Formula & Symmetry & System & Method & Remark & Result \\
\hline
Bi2 Ge2 S1 Te4 & R3m, #160 & - & HSE06 & - & calculated smallest direct gap 1.203 eV \\
Al3 Mo2 Ti4 & C2/m, #12 & - & r2SCAN & - & states at the Fermi level per eV per atom of its element (Ti 3d) 1.13; states at the Fermi level per eV per atom of its element (Mo 4d) 0.59; states at the Fermi level per eV per atom of its element (Al 3p) 0.29 \\
Ba2 Fe1 La1 O6 & Fm-3m, #225 & absolute temperature 600 K & r2SCAN+U & - & median free path (heat carriers) 1.8 nm; median speed (heat carriers) 2.4 km/s; median lifetime (heat carriers) 1.1 ps \\
Ag1 Nb2 Pt9 & P4/mmm, #123 & - & r2SCAN & - & mean Bader basin volume (Nb) 11.5 Å³; mean Bader basin volume (Pt) 16.8 Å³; mean Bader basin volume (Ag) 14.0 Å³ \\
Ag2 Sb1 Se4 Y1 & P2/m, #10 & - & r2SCAN & - & hole mass (at 19° from c) 0.089 m_e; hole mass (at 19° from the normal to the bc plane) 0.51 m_e; hole mass (along b) 0.67 m_e \\
Ba1 Cs4 O18 V6 & R3c, #161 & - & r2SCAN+U & - & volume 19.4 Å³ per atom \\
Cr1 I4 Rb2 & I4/mmm, #139 & - & HSE06 & - & calculated band gap 0.00 eV \\
Mn1 Te4 Ti1 & C2/m, #12 & +1.6% isotropic strain within the (100) plane & PBEsol+DMFT & - & largest lasting moment of a d shell in the paramagnet 3.463 μB; largest instantaneous moment of a d shell 3.637 μB \\
mercuric chromate (HgCrO4) & P21/c, #14 & - & HSE06 & - & calculated band gap 3.00 eV \\
Au1 Nb1 Pd1 & I4mm, #107 & - & r2SCAN & - & mean Bader basin volume (Nb) 14.1 Å³; mean Bader basin volume (Pd) 16.7 Å³; mean Bader basin volume (Au) 18.8 Å³ \\
Cu2 Sc1 Zn1 & Fm-3m, #225 & - & r2SCAN & - & wavelength (dip in reflectance) 490 nm; reflectance (dip in reflectance) 30 % \\
ordered Mg0.75Cd0.25Te & P-43m, #215 & electron carriers & r2SCAN + SOC & - & Seebeck coefficient at 900 K (doping 1e+18 per cm³) -460 μV/K; Seebeck coefficient at 900 K (doping 1e+19 per cm³) -271 μV/K; Seebeck coefficient at 900 K (doping 1e+20 per cm³) -129 μV/K \\
Al7 B1 N8 & Cm, #8 & C_i center & r2SCAN with HSE06 band edges & - & unpaired electrons (charge +4) 0.00; unpaired electrons (charge +2) 0.00; unpaired electrons (charge +1) 1; unpaired electrons (charge 0) 0.00; unpaired electrons (charge -1) 1; unpaired electrons (charge -2) 0.00 \\
zinc cyanamide (ZnCN2) & R-3m, #166 & - & PBEsol & - & mean electron mass 0.69 electron masses \\
HfRuCoAl & F-43m & - & MACE-MPA-0 (machine-learned potential) & - & energy of formation -0.65 eV per atom \\
Ba2 P4 Sr1 Zn2 & C2/m, #12 & - & r2SCAN+rVV10 & - & energy above hull 2 meV/atom; cohesive energy 3.70 eV/atom; density 4.66 g/cm³ \\
InGaAs2 & I-42d & - & r2SCAN+rVV10 & - & rms displacement at 298 K (In, c) 0.107 Å; rms displacement at 298 K (In, perpendicular to c) 0.104 Å; rms displacement at 298 K (Ga, c) 0.097 Å; rms displacement at 298 K (Ga, perpendicular to c) 0.099 Å; rms displacement at 298 K (As, c) 0.093 Å; rms displacement at 298 K (As, perpendicular to c) 0.094 Å \\
SrTiO3 (100)/tetragonal ZrO2 (001) & - & - & r2SCAN+rVV10 & - & work of separation 1.68 J/m²; shortest distance across 1.92 Å; interface dipole -0.75 eV \\
Al2 Nb1 Ti5 & I4/mmm, #139 & - & r2SCAN + SOC & - & orbital moments (spins along c, Nb) -0.005 μB; orbital moments (spins along a, Nb) -0.005 μB \\
Ir1 Sn2 Sr1 & P21/m, #11 & - & r2SCAN & - & unscreened plasma energy of free electrons 4.31 eV; least unscreened plasma energy over polarisations 3.30 eV; lowest plasmon 12.44 eV; plasmonic quality −ε1/ε2 at 633 nm 0.25; sunlight absorbed by an opaque piece 45 %; daylight through a 10 nm film 41 % \\
melt-quenched amorphous Zr0.66Si0.15Al0.1Ti0.09O1.95 & - & - & r2SCAN+rVV10 & a learned potential made the glass; this method failed its lab check; its conductivities tend to be low & Allen-Feldman thermal conductivity at 300 K 0.965 W/(m K); thermal diffusivity at 300 K 0.402 mm²/s \\
ordered PbS0.25Te0.75 & C2/m, #12 & +0.75% axial strain in the [010] direction & r2SCAN & - & volume 32.7 Å³ per atom \\
As2 Ca1 Fe1 & P21/m, #11 & - & r2SCAN & - & energy of formation -0.74 eV per atom \\
ilmenite-type LiNbO3 & R-3 & - & r2SCAN & - & highest polar longitudinal frequency 825 cm-1 \\